DFT results

zirconium molybdenum telluride (Zr$_6$MoTe$_2$) [P$\bar{6}$2m], wavelength: 633, thickness: 10 by PBEsol, for the best-conducting or the mean polarisation (remark: above a zero of ε1 at 0.60 eV that is too damped to count) → energy of the lowest plasmon for the best-conducting or the mean polarisation 17.75 eV
intermetallic Li$_3$Zn [P$\bar{3}$m1], wavelength: 300, thickness: 10 by r2SCAN, for the best-conducting or the mean polarisation → energy of the lowest plasmon for the best-conducting or the mean polarisation 9.84 eV
tantalum telluride (Ta$_2$Te$_3$) [C2/m] by r2SCAN, for the best-conducting or the mean polarisation → energy of the lowest plasmon for the best-conducting or the mean polarisation 19.13 eV
Li$_8$OF$_3$ [R$\bar{3}$m], wavelength: 633, thickness: 10 by PBE, for the best-conducting or the mean polarisation → energy of the lowest plasmon for the best-conducting or the mean polarisation 3.36 eV
platinum aluminum silicide (PtAlSi) [F$\bar{4}$3m] by r2SCAN, for the best-conducting or the mean polarisation → energy of the lowest plasmon for the best-conducting or the mean polarisation 2.33 eV
Mg4Al4Si3 [Immm], wavelength: 300, thickness: 10 by PBEsol, for the best-conducting or the mean polarisation → energy of the lowest plasmon for the best-conducting or the mean polarisation 14.47 eV
gold gallium telluride (Au$_2$Ga$_2$Te) [I4/mmm], wavelength: 633, thickness: 10 by PBEsol, for the best-conducting or the mean polarisation → energy of the lowest plasmon for the best-conducting or the mean polarisation 14.77 eV
Rh3InPb2 [P-6m2], wavelength: 633, thickness: 10 by r2SCAN+rVV10, for the best-conducting or the mean polarisation → energy of the lowest plasmon for the best-conducting or the mean polarisation 11.64 eV
Y4S5 [I4/m] by r2SCAN, for the best-conducting or the mean polarisation → energy of the lowest plasmon for the best-conducting or the mean polarisation 2.01 eV
A15 Nb3Pt [Pm-3n], wavelength: 633, thickness: 10 by r2SCAN, for the best-conducting or the mean polarisation → energy of the lowest plasmon for the best-conducting or the mean polarisation 13.95 eV
Hf5CN4 [R-3m] by r2SCAN, for the best-conducting or the mean polarisation (remark: above a zero of ε1 at 3.10 eV that is too damped to count) → energy of the lowest plasmon for the best-conducting or the mean polarisation 19.24 eV
intermetallic BaMg$_2$Hg$_2$ [I4/mmm], wavelength: 555, thickness: 10 by PBEsol, for the best-conducting or the mean polarisation → energy of the lowest plasmon for the best-conducting or the mean polarisation 7.12 eV